DFT results

orthorhombic TbErAg2Se4 (Cmm2, No. 35), Zr-on-Tb substitution by r2SCAN with HSE06 band edges (remark: further charges may be stable) => zero-phonon line for hole capture in charge state 0 1.20 eV, Franck-Condon shift dFC for capture of a hole by a center of charge 0 0.25 eV, average phonon energy for hole capture in charge state 0 21 meV, lower-bound Huang-Rhys factor for capture of a hole by the defect with charge 0 12.0, classical hole capture barrier (q = 0) 0.92 eV, PL peak position for radiative hole capture by the 0 charge state 0.95 eV
zinc aluminate spinel, N-on-O substitution by HSE06 => zero-phonon line for electron capture in charge state 0 3.82 eV, relaxation energy for electron capture in charge state 0 1.37 eV, mean phonon energy of the q → q − 1 electron-capture transition with q = 0 75 meV, lower bound on the electron–phonon coupling strength (Huang–Rhys S) for electron capture at defect charge 0 18.1, classical barrier for nonradiative electron capture in the 0 charge state 1.10 eV, photoluminescence peak energy for radiative recombination of a conduction-band electron with the defect in charge state 0 2.46 eV
monoclinic Sr2AlGeP (P2_1/m, No. 11), antisite Ge on the P sublattice by r2SCAN+rVV10 with HSE06 band edges => zero-phonon line for hole capture in charge state -1 0.50 eV, Franck-Condon shift dFC for capture of a hole by a center of charge -1 0.18 eV, average phonon energy for hole capture in charge state -1 22 meV, lower-bound Huang-Rhys factor for capture of a hole by the defect with charge -1 8.1, classical hole capture barrier (q = -1) 0.14 eV, PL peak position for radiative hole capture by the -1 charge state 0.32 eV
rhombohedral HgIn4P4S (R3m, No. 160), missing S atom by r2SCAN+rVV10 with HSE06 band edges => zero-phonon line for hole capture in charge state +1 0.75 eV, Franck-Condon shift dFC for capture of a hole by a center of charge +1 0.67 eV, average phonon energy for hole capture in charge state +1 15 meV, lower-bound Huang-Rhys factor for capture of a hole by the defect with charge +1 46.3, classical hole capture barrier (q = +1) 0.00 eV
triclinic Tl2SiS3 (P-1, No. 2), antisite Tl on the S sublattice, on the 2i (0.13, 0.51, 0.23) site by r2SCAN+rVV10 with HSE06 band edges (remark: further charges may be stable) => zero-phonon line for hole capture in charge state 0 1.87 eV, Franck-Condon shift dFC for capture of a hole by a center of charge 0 0.44 eV, average phonon energy for hole capture in charge state 0 15 meV, classical hole capture barrier (q = 0) 1.16 eV, PL peak position for radiative hole capture by the 0 charge state 1.43 eV, emission bandwidth at 300 K for hole capture by a center of charge 0 0.36 eV
tetragonal lanthanum niobate, O self-interstitial by r2SCAN with HSE06 band edges => zero-phonon line for electron capture in charge state 0 3.07 eV, relaxation energy for electron capture in charge state 0 2.77 eV
orthorhombic YOF (yttrium oxyfluoride) (Pnma, No. 62), antisite O on the F sublattice by r2SCAN with HSE06 band edges => zero-phonon line for electron capture in charge state 0 5.35 eV, relaxation energy for electron capture in charge state 0 1.47 eV, mean phonon energy of the q → q − 1 electron-capture transition with q = 0 45 meV, lower bound on the electron–phonon coupling strength (Huang–Rhys S) for electron capture at defect charge 0 32.4, photoluminescence peak energy for radiative recombination of a conduction-band electron with the defect in charge state 0 3.88 eV
trigonal ordered Cd0.2Zn0.8S (P3m1, No. 156), antisite S on the Cd sublattice, position 1a, x/a = 0, y/b = 0, z/c = 0 by r2SCAN with HSE06 band edges (remark: further charges may be stable) => zero-phonon line for electron capture in charge state +1 1.85 eV, relaxation energy for electron capture in charge state +1 0.62 eV, mean phonon energy of the q → q − 1 electron-capture transition with q = +1 30 meV, lower bound on the electron–phonon coupling strength (Huang–Rhys S) for electron capture at defect charge +1 20.4, classical barrier for nonradiative electron capture in the +1 charge state 0.61 eV, photoluminescence peak energy for radiative recombination of a conduction-band electron with the defect in charge state +1 1.23 eV
hexagonal Sr3(BO3)P (P6_3/mmc, No. 194), missing O atom by r2SCAN with HSE06 band edges => zero-phonon line for electron capture in charge state +1 1.82 eV, relaxation energy for electron capture in charge state +1 0.90 eV, mean phonon energy of the q → q − 1 electron-capture transition with q = +1 75 meV, lower bound on the electron–phonon coupling strength (Huang–Rhys S) for electron capture at defect charge +1 12.0, classical barrier for nonradiative electron capture in the +1 charge state 0.23 eV, photoluminescence peak energy for radiative recombination of a conduction-band electron with the defect in charge state +1 0.92 eV
Y4Al2O9 (P21/c), Y on Al's site, site 4e at 0.35 0.68 0.89 by r2SCAN with HSE06 band edges => zero-phonon line for electron capture in charge state +1 4.75 eV, relaxation energy for electron capture in charge state +1 1.61 eV, mean phonon energy of the q → q − 1 electron-capture transition with q = +1 57 meV, lower bound on the electron–phonon coupling strength (Huang–Rhys S) for electron capture at defect charge +1 28.4, classical barrier for nonradiative electron capture in the +1 charge state 1.52 eV, photoluminescence peak energy for radiative recombination of a conduction-band electron with the defect in charge state +1 3.13 eV
beta-silicon nitride, Ir-on-Si substitution by r2SCAN with HSE06 band edges => zero-phonon line for hole capture in charge state -1 2.91 eV, Franck-Condon shift dFC for capture of a hole by a center of charge -1 0.70 eV, average phonon energy for hole capture in charge state -1 97 meV, lower-bound Huang-Rhys factor for capture of a hole by the defect with charge -1 7.2, classical hole capture barrier (q = -1) 1.76 eV, PL peak position for radiative hole capture by the -1 charge state 2.21 eV
orthorhombic SrVO2(SeO3)F (Pbca, No. 61), Ni-on-vanadium substitution by r2SCAN with HSE06 band edges (remark: further charges may be stable) => zero-phonon line for electron capture in charge state +1 2.83 eV, relaxation energy for electron capture in charge state +1 1.03 eV, mean phonon energy of the q → q − 1 electron-capture transition with q = +1 55 meV, lower bound on the electron–phonon coupling strength (Huang–Rhys S) for electron capture at defect charge +1 18.7, classical barrier for nonradiative electron capture in the +1 charge state 0.79 eV, photoluminescence peak energy for radiative recombination of a conduction-band electron with the defect in charge state +1 1.80 eV
tetragonal LaAgOTe (P4/nmm, No. 129), F-on-Te substitution by r2SCAN with HSE06 band edges (remark: further charges may be stable) => zero-phonon line for electron capture in charge state 0 1.55 eV, relaxation energy for electron capture in charge state 0 0.41 eV, mean phonon energy of the q → q − 1 electron-capture transition with q = 0 15 meV, lower bound on the electron–phonon coupling strength (Huang–Rhys S) for electron capture at defect charge 0 26.9, classical barrier for nonradiative electron capture in the 0 charge state 0.78 eV, photoluminescence peak energy for radiative recombination of a conduction-band electron with the defect in charge state 0 1.14 eV
tetragonal ordered CdSn0.5Si0.5P2 (I-4, No. 82), missing Si atom by r2SCAN with HSE06 band edges => zero-phonon line for electron capture in charge state +1 1.49 eV, relaxation energy for electron capture in charge state +1 0.17 eV, mean phonon energy of the q → q − 1 electron-capture transition with q = +1 32 meV, lower bound on the electron–phonon coupling strength (Huang–Rhys S) for electron capture at defect charge +1 5.3, classical barrier for nonradiative electron capture in the +1 charge state 2.53 eV, photoluminescence peak energy for radiative recombination of a conduction-band electron with the defect in charge state +1 1.32 eV
monoclinic ordered CuAlSe1.5S0.5 (C2, No. 5), Si-on-Al substitution by r2SCAN with HSE06 band edges (remark: further charges may be stable) => zero-phonon line for hole capture in charge state -1 1.84 eV, Franck-Condon shift dFC for capture of a hole by a center of charge -1 0.68 eV, PL peak position for radiative hole capture by the -1 charge state 1.16 eV, emission bandwidth at 300 K for hole capture by a center of charge -1 0.45 eV
Li2CdSiS4 (Pmn21), In on Cd's site by r2SCAN with HSE06 band edges => zero-phonon line for hole capture in charge state 0 2.84 eV, Franck-Condon shift dFC for capture of a hole by a center of charge 0 0.84 eV, average phonon energy for hole capture in charge state 0 35 meV, lower-bound Huang-Rhys factor for capture of a hole by the defect with charge 0 24.2, classical hole capture barrier (q = 0) 1.18 eV, PL peak position for radiative hole capture by the 0 charge state 1.99 eV
tetragonal ordered Ga0.5Al0.5P (P-4m2, No. 115), missing P atom by r2SCAN with HSE06 band edges (remark: further charges may be stable) => zero-phonon line for hole capture in charge state 0 1.47 eV, Franck-Condon shift dFC for capture of a hole by a center of charge 0 0.41 eV, average phonon energy for hole capture in charge state 0 26 meV, lower-bound Huang-Rhys factor for capture of a hole by the defect with charge 0 16.2, classical hole capture barrier (q = 0) 0.68 eV, PL peak position for radiative hole capture by the 0 charge state 1.06 eV
tetragonal Sn3O4 (tritin tetroxide) (P4_2/mbc, No. 135), Cl-on-O substitution, on the 8g position, fractional coordinates 0.33, 0.83, 0.25 by r2SCAN with HSE06 band edges (remark: further charges may be stable) => zero-phonon line for hole capture in charge state -1 1.54 eV, classical hole capture barrier (q = -1) 0.03 eV
2H-MoS2 (P63/mmc), Mg on Mo's site by HSE06 (remark: further charges may be stable) => zero-phonon line for hole capture in charge state -2 0.95 eV, Franck-Condon shift dFC for capture of a hole by a center of charge -2 0.03 eV, PL peak position for radiative hole capture by the -2 charge state 0.93 eV, emission bandwidth at 300 K for hole capture by a center of charge -2 0.09 eV
rock-salt PbTe (Fm-3m), interstitial Pb by r2SCAN+rVV10 with HSE06 band edges (remark: further charges may be stable) => zero-phonon line for hole capture in charge state 0 0.88 eV, Franck-Condon shift dFC for capture of a hole by a center of charge 0 0.19 eV, average phonon energy for hole capture in charge state 0 9 meV, classical hole capture barrier (q = 0) 0.60 eV, PL peak position for radiative hole capture by the 0 charge state 0.69 eV, emission bandwidth at 300 K for hole capture by a center of charge 0 0.24 eV
ScAl7N8 (Cm), Mg on Sc's site by HSE06 (remark: further charges may be stable) => zero-phonon line for electron capture in charge state 0 4.48 eV, relaxation energy for electron capture in charge state 0 0.74 eV, mean phonon energy of the q → q − 1 electron-capture transition with q = 0 74 meV, lower bound on the electron–phonon coupling strength (Huang–Rhys S) for electron capture at defect charge 0 10.0, classical barrier for nonradiative electron capture in the 0 charge state 4.72 eV, photoluminescence peak energy for radiative recombination of a conduction-band electron with the defect in charge state 0 3.74 eV
ZnRhF5 (C2/c), In on Zn's site by r2SCAN with HSE06 band edges (remark: further charges may be stable) => zero-phonon line for hole capture in charge state 0 2.00 eV, Franck-Condon shift dFC for capture of a hole by a center of charge 0 0.85 eV, average phonon energy for hole capture in charge state 0 47 meV, lower-bound Huang-Rhys factor for capture of a hole by the defect with charge 0 18.1, classical hole capture barrier (q = 0) 0.39 eV, PL peak position for radiative hole capture by the 0 charge state 1.15 eV
wurtzite-stannite Cu2HgGeS4 (Pmn21), Sb on Ge's site by r2SCAN with HSE06 band edges => zero-phonon line for hole capture in charge state 0 0.89 eV, Franck-Condon shift dFC for capture of a hole by a center of charge 0 0.33 eV, average phonon energy for hole capture in charge state 0 28 meV, lower-bound Huang-Rhys factor for capture of a hole by the defect with charge 0 12.0, classical hole capture barrier (q = 0) 0.23 eV, PL peak position for radiative hole capture by the 0 charge state 0.56 eV
B-tantala, Ru interstitial by r2SCAN with HSE06 band edges (remark: further charges may be stable) => zero-phonon line for electron capture in charge state +3 2.54 eV, relaxation energy for electron capture in charge state +3 0.81 eV, mean phonon energy of the q → q − 1 electron-capture transition with q = +3 64 meV, lower bound on the electron–phonon coupling strength (Huang–Rhys S) for electron capture at defect charge +3 12.6, classical barrier for nonradiative electron capture in the +3 charge state 0.92 eV, photoluminescence peak energy for radiative recombination of a conduction-band electron with the defect in charge state +3 1.73 eV
monoclinic K3VO3S (P2_1/m, No. 11), S self-interstitial by r2SCAN with HSE06 band edges => zero-phonon line for electron capture in charge state -1 0.63 eV, relaxation energy for electron capture in charge state -1 0.72 eV, mean phonon energy of the q → q − 1 electron-capture transition with q = -1 35 meV, lower bound on the electron–phonon coupling strength (Huang–Rhys S) for electron capture at defect charge -1 20.4, classical barrier for nonradiative electron capture in the -1 charge state 0.00 eV
RbH2PO3 (P21/c), Ca on Rb's site, site 4e at 0.05 0.02 0.23 by r2SCAN with HSE06 band edges => zero-phonon line for hole capture in charge state -1 5.62 eV, Franck-Condon shift dFC for capture of a hole by a center of charge -1 2.75 eV, PL peak position for radiative hole capture by the -1 charge state 2.87 eV, emission bandwidth at 300 K for hole capture by a center of charge -1 1.00 eV
Ca2SnO4 (Pbam), O vacancy, site 4g at 0.23 0.05 0 by r2SCAN with HSE06 band edges (remark: further charges may be stable) => zero-phonon line for hole capture in charge state +1 2.79 eV, average phonon energy for hole capture in charge state +1 47 meV
2H-CuScO2 (P63/mmc), O vacancy by r2SCAN with HSE06 band edges (remark: further charges may be stable) => zero-phonon line for electron capture in charge state +1 2.51 eV, relaxation energy for electron capture in charge state +1 0.52 eV, mean phonon energy of the q → q − 1 electron-capture transition with q = +1 43 meV, lower bound on the electron–phonon coupling strength (Huang–Rhys S) for electron capture at defect charge +1 11.9, classical barrier for nonradiative electron capture in the +1 charge state 1.93 eV, photoluminescence peak energy for radiative recombination of a conduction-band electron with the defect in charge state +1 2.00 eV
triclinic Lu5GaS9 (P-1, No. 2), Mg-on-Ga substitution by r2SCAN with HSE06 band edges => zero-phonon line for electron capture in charge state 0 2.12 eV, relaxation energy for electron capture in charge state 0 0.63 eV, mean phonon energy of the q → q − 1 electron-capture transition with q = 0 27 meV, lower bound on the electron–phonon coupling strength (Huang–Rhys S) for electron capture at defect charge 0 23.9, classical barrier for nonradiative electron capture in the 0 charge state 0.87 eV, photoluminescence peak energy for radiative recombination of a conduction-band electron with the defect in charge state 0 1.48 eV
Ag2InGaS4 (I-4), Cr on Ga's site by r2SCAN with HSE06 band edges (remark: further charges may be stable) => zero-phonon line for electron capture in charge state +1 1.02 eV, relaxation energy for electron capture in charge state +1 0.35 eV, mean phonon energy of the q → q − 1 electron-capture transition with q = +1 34 meV, lower bound on the electron–phonon coupling strength (Huang–Rhys S) for electron capture at defect charge +1 10.5, classical barrier for nonradiative electron capture in the +1 charge state 0.32 eV, photoluminescence peak energy for radiative recombination of a conduction-band electron with the defect in charge state +1 0.67 eV
triclinic RbSbS2 (P-1, No. 2), Cr-on-Sb substitution, on the 2i (0.28, 0.99, 0.59) site by r2SCAN+rVV10 with HSE06 band edges (remark: further charges may be stable) => zero-phonon line for hole capture in charge state -1 1.61 eV, Franck-Condon shift dFC for capture of a hole by a center of charge -1 0.60 eV, average phonon energy for hole capture in charge state -1 27 meV, lower-bound Huang-Rhys factor for capture of a hole by the defect with charge -1 22.8, classical hole capture barrier (q = -1) 0.42 eV, PL peak position for radiative hole capture by the -1 charge state 1.01 eV
orthorhombic Ag2SiO3 (silver metasilicate) (P2_12_12_1, No. 19), Cr-on-Ag substitution, position 4a, x/a = 0.1, y/b = 0.13, z/c = 0.62 by r2SCAN with HSE06 band edges (remark: further charges may be stable) => zero-phonon line for hole capture in charge state +1 1.04 eV, classical hole capture barrier (q = +1) 0.03 eV